Simulation summary

At the r2SCAN+U level, triclinic Li5Fe2O7 [P-1, No. 2] shows a conventional cell volume of 467.0 Å³, a number of formula units Z of 4 and a volume per atom of 8.340 Å³.

At the r2SCAN+rVV10 level, triclinic CdGa2S2Se2 [P1, No. 1] shows a unit cell volume of 167.6 Å³, a number of atoms in the cell of 7 and a volume per atom of 23.95 Å³.

At the DFT (r2SCAN) level, monoclinic Li3Al2RhO6 [C2/m, No. 12] shows a unit-cell volume (Z = 2) of 203.3 Å³.

At the DFT (r2SCAN) level, tetragonal LaRuSi [P4/nmm, No. 129] shows a unit cell volume (Z = 2) of 129.7 Å³.

According to PBE+D3(BJ), rhombohedral Ca2NCl [R-3m, No. 166] has a cell volume V (hexagonal axes) of 223.1 Å³, a number of formula units Z of 3 and a volume per atom of 18.59 Å³.

According to DFT (r2SCAN), Y12Co4H [P1] has a conventional cell volume (17 atoms) of 427.0 Å³.

At the MACE-MPA-0 (machine-learned potential) level, Sc4GeSe2P [P2/m] shows a unit cell volume (8 atoms) of 161.9 Å³ and a volume per atom of 20.24 Å³.

According to hybrid DFT (HSE06), rhombohedral LuOH [R-3m, No. 166] has a volume of the conventional unit cell (hexagonal axes) of 212.6 Å³ and a number of formula units Z of 6.

At the GFN1-xTB (tight binding) level, Mo6AgSe8 Chevrel phase shows a volume of the unit cell (hexagonal axes) of 980.3 Å³, a number of atoms in the cell of 45 and a volume per atom of 21.78 Å³.

According to r2SCAN+rVV10, orthorhombic NaNdGa4Se8 [Fddd, No. 70] has a unit cell volume (Z = 16) of 5622 Å³ and a volume per atom of 25.10 Å³.

At the DFT (r2SCAN) level, Ac3AlC [Pm-3m] shows a unit cell volume of 162.0 Å³ and a number of formula units Z of 1.

According to MACE-MPA-0+D3(BJ) (machine-learned potential), CsCdInP2 [C2/m] has a cell volume (Z = 4) of 601.2 Å³.